Simulation summary

## C40 CrSi2
r2SCAN results
electron Frohlich coupling: 0.282
electron polaron binding: 16 meV
electron polaron mass: 0.98 m_e
hole Frohlich coupling: 0.318
hole polaron binding: 19 meV
hole polaron mass: 1.3 m_e